compound & symmetry & method & remark & magnetic moment [μB/formula unit] \\
\hline
α-Ga4GeO8 & C2/m & DFT-HSE06 & - & 0.00 \\
orthorhombic Cs₂AgAsSe₄ & Fddd & DFT-PBE & - & 0.00 \\
triclinic CaGd₇Ni₈O₁₆ & P1̄ & DFT-HSE06 & the magnetic order is undecided & 40.0 \\
monoclinic NaCa₂Fe₂O₅ & C2 & PBE+U & - & 0.00 \\
L10 NiPd & - & LDA (VWN) & - & 1.02 \\
tetragonal SrHgAsF & P4/nmm & DFT-r2SCAN & - & 0.00 \\
orthorhombic La₂Zn₅Sn & Cmcm & r2SCAN+rVV10 & - & 0.00 \\
tetragonal MnNi₂Co & I4/mmm & DFT-PBEsol & - & 4.81 \\
orthorhombic PtTiO₄ & Imma & DFT-HSE06 & - & 0.00 \\
tetragonal RbPrTe₄ & P4/nbm & DFT-PBE & 4f moments left out & 0.00 \\
rhombohedral BaTa₂V₂O₁₁ & R3̄m & DFT-r2SCAN & - & 0.00 \\
tetragonal AgFeS₂ & I4̄ & AK13 & - & 0.00 \\
MnTe2 & Pa-3 & DFT-PBEsol & other calculations of this phase find no net moment & 1.07 \\
tetragonal GeMoO₄ & I4₁md & DFT-HSE06 & - & 2.00 \\
monoclinic Co₅Zn & C2/m & DFT-r2SCAN & - & 8.92 \\
tetragonal Cd₂SiS₄ & I4̄ & r2SCAN+rVV10 & - & 0.00 \\
tetragonal Mn₃Co₃GaGe & P4mm & DFT-PBE & another spin order may be lower & 9.61 \\
tetragonal RaAcS₂ & I4₁/amd & DFT-r2SCAN & - & 0.00 \\
triclinic H₁₂CuSiN₂O₆ & P1̄ & r2SCAN+D3(BJ) & another spin order may be lower & 1.00 \\
MnCl & R-3m & r2SCAN+U+rVV10 & - & 0.00 \\
cubic NbRuAs & F4̄3m & DFT-r2SCAN & - & 0.00 \\
trigonal Th₂N₂S & P3̄m1 & DFT-HSE06 & - & 0.00 \\
orthorhombic Ti₄Cu₂P₃ & Amm2 & DFT-r2SCAN & - & 0.00 \\
CsLi3TiS4 & R3m & HSEsol & - & 0.00 \\
tetragonal Co₁₁Pb₃Si₂ & P4/mmm & SCAN+rVV10 & another spin order may be lower & 13.99 \\
rhombohedral CrHfNSe₂ & R3̄m & r2SCAN+rVV10 & the magnetic order is undecided & 3.0 \\
CaAl2TaS6 & P2/m & r2SCAN+rVV10 & - & 0.00 \\
ZrMnPt2 & Pmmm & r2SCAN-L & not the ground state & 0.00 \\
MnLaYO4 & I4mm & DFT-PBE & another spin order may be lower & 3.58 \\
CoFe3 & P4/mmm & DFT-PBE & - & 9.21 \\
orthorhombic Nb₁₄S₅ & Pnma & DFT-r2SCAN & - & 0.00 \\
Li6CoFe(CO3)2(PO4)2 & Pm & r2SCAN+U & - & 0.00 \\